Formula, Space group, Functional, Result
Mg3ZnO4, Cm, DFT-r2SCAN, shear modulus of elasticity 48 GPa; elastic modulus 128 GPa
manganese(III) metaphosphate (MnP3O9), Cc, r2SCAN+U, shear modulus of elasticity 25.5 GPa; elastic modulus 65.8 GPa; Poisson's coefficient ν 0.29; D_calc 2.98 g/cm^3; bulk modulus B 50.8 GPa; Ranganathan–Ostoja-Starzewski anisotropy index 8.1
La4SiSeS2, P2/m, r2SCAN+rVV10, shear modulus of elasticity 42.0 GPa; elastic modulus 106 GPa; Poisson's coefficient ν 0.26; D_calc 5.52 g/cm^3; bulk modulus B 74.9 GPa; Ranganathan–Ostoja-Starzewski anisotropy index 1.5
Sr2Zn4GaSi3, P-4m2, DFT-r2SCAN, shear modulus of elasticity 36.0 GPa; elastic modulus 92.2 GPa; Poisson's coefficient ν 0.28; D_calc 5.10 g/cm^3; bulk modulus B 69.7 GPa